Pollmann-Büttner model on r²SCAN+rVV10, with the ions' screening gives SnNa2Se3 [Cmc21] a binding energy of the direct exciton with the ions' screening of 0.0984 eV and a radius of the direct exciton with the ions' screening of 11.0 Å.